First-principles data

Within Meep, on r2SCAN with the gap of HSE06, chalcopyrite copper aluminum telluride is found to have a wire-grid extinction ratio (ER) at λ = 193 nm of 24.5 dB and a wire-grid transmittance T at λ = 193 nm of 34 %.
δ′-strontium metasilicate was studied in Meep, on r2SCAN with the gap of HSE06, where its wire-grid extinction ratio (ER) at λ = 193 nm equals 0.0 dB and its wire-grid transmittance T at λ = 193 nm equals 96 %.
Within Meep, on r2SCAN, cubic YCu6O8I in Fm-3m is found to have a wire-grid extinction ratio (ER) at λ = 193 nm of 53.0 dB and a wire-grid transmittance T at λ = 193 nm of 28 %.